Ca4As2S (I-42d), (100) facet, outermost layer a half layer of Ca, subsurface As, from the bulk band edges / HSE06 hybrid DFT / E_vac − E_CBM 1.54 eV
YSc4Ni5 (P4/mmm) / r2SCAN meta-GGA / lightness (L*) 67 / CIELAB a* 6 / yellowness (b*) -1 / chroma in the CIE L*a*b* colour space 6
Ba6Si (P-3m1) / r2SCAN meta-GGA / ΔE_f -0.08 eV per atom
Bi4S3Te3 (Cm), neutral Te antisite on the Bi site (Te_Bi) (site 3 of 4), 30 atoms per supercell / rev-vdW-DF2 (remark: doubtful: the moment doesn't fit the electron count, so bands are partly filled on this k-mesh) / total magnetization of the cell 0.552 μ_B / max. atomic spin moment m_s 0.093 μ_B